Computed values

1. Pr2Ti2O5S2 [I4/mmm]: r2SCAN strongest infrared line's intensity 5881 km/mol, total infrared intensity 20420 km/mol, highest polar longitudinal frequency 1027 cm-1